First-principles data

Task: estimate the r2SCAN result for delafossite CuInO2 in R-3m.
Answer: cell volume V (hexagonal axes, Z = 3) 165.1 Å³

Task: estimate the PBEsol result for Al2NP in R-3m.
Answer: conventional cell volume (hexagonal axes, 12 atoms) 141.9 Å³